Calculated properties

Na2HgPdF8 in P2/m, monoclinic | r2SCAN with spin–orbit coupling | VB spin splitting: 0.00 meV | linear spin-splitting coefficient for holes: 0.00 eV Å | conduction-band spin splitting Δ_c: 0.00 meV | linear spin-splitting coefficient of the conduction band: 0.00 eV Å
K2TiHF7 in P21/m | r2SCAN with spin–orbit coupling | VB spin splitting: 0.00 meV | linear spin-splitting coefficient for holes: 0.00 eV Å | conduction-band spin splitting Δ_c: 0.00 meV | linear spin-splitting coefficient of the conduction band: 0.00 eV Å